First-principles data

At the r2SCAN+rVV10 level, tetragonal thallium monoselenide (I4/mcm, no. 140) shows an average on-site IFC (Tl) of 65 N/m and an average on-site IFC (Se) of 74 N/m.